{"compound": "K2SrP4O12", "space_group": "I-4", "method": "DFT (r2SCAN)", "rms vibrational amplitude of potassium in the c direction at 298 K [Å]": 0.132, "root-mean-square displacement of potassium perpendicular to the c axis at 298 K [Å]": 0.162, "rms vibrational amplitude of strontium in the c direction at 298 K [Å]": 0.094, "root-mean-square displacement of strontium perpendicular to the c axis at 298 K [Å]": 0.090, "rms vibrational amplitude of phosphorus in the c direction at 298 K [Å]": 0.092, "root-mean-square displacement of phosphorus perpendicular to the c axis at 298 K [Å]": 0.090}
{"compound": "LaSbS₂Br₂", "space_group": "P2₁/c, No. 14", "system": "antisite Br on the S sublattice (BrS), Wyck. 4e, frac. coords 0.16 0.07 0.81, defect's lowest-energy growth limit", "method": "r²SCAN+rVV10 with HSE06 band edges", "remark": "further charges may be stable", "E_f(q = +1, EF = E_VBM) [eV]": -0.80, "E_f(q = 0, EF = E_VBM) [eV]": 1.25}